Calculated properties

formula & symmetry & functional & mixing enthalpy with respect to Cmc21 Mg$_{2}$CdS$_{2}$Se and Cmc21 Zn$_{2}$CdS$_{2}$Se [meV per atom] \\
\hline
triclinic Cd$_{2}$ZnMg$_{3}$S$_{4}$Se$_{2}$ & P1, no. 1 & HSE06 & 2.517 \\